{"compound": "CdCsF₂I", "space_group": "Pmmm", "method": "PET-MAD-S 1.6 (machine-learned potential)", "unit cell volume [Å³]": 265.7, "number of formula units Z": 2, "volume per atom [Å³]": 26.57}
{"compound": "BiCsInSb", "space_group": "C2/m", "method": "r2SCAN+rVV10", "cell volume V [Å³]": 1308, "number of atoms in the cell": 32, "volume per atom [Å³]": 40.89}
{"compound": "N₃Sr₂Ta", "space_group": "Cmcm", "method": "r2SCAN meta-GGA", "volume of the unit cell [Å³]": 387.6, "number of atoms in the cell": 24}
{"compound": "Ir3Rh5", "space_group": "P4/mmm", "method": "r2SCAN-L", "unit cell volume [Å³]": 113.8, "number of formula units Z": 1}